TcOs$_{2}$ intermetallic in P6$_{3}$/mmc by r²SCAN -> net magnetic moment 0.00 μB/formula unit
potassium triborate (KB$_{3}$O$_{5}$) in C2 by HSE -> total spin moment 0.00 μB per formula unit
BaTa2Nb2O6 in P4/mmm by r²SCAN -> magnetic moment 0.00 μB/formula unit
Sr2Pt3 in Cmce by r²SCAN -> net magnetic moment per formula unit 0.00 μB
manganese scandium nitride (Mn$_{4}$ScN$_{5}$) in C2/m by r²SCAN -> net magnetic moment per formula unit 0.00 μB
thallium strontium fluoride (Tl$_{2}$SrF$_{4}$) in Pbam by GGA-PBE -> total spin moment 0.00 μB per formula unit
molybdenum trichloride (MoCl$_{3}$) in R$\bar{3}$c by r²SCANh -> magnetic moment 0.00 μB/formula unit
CoPt4Ni3 in I4/mmm by TPSS -> net moment 5.55 μB per formula unit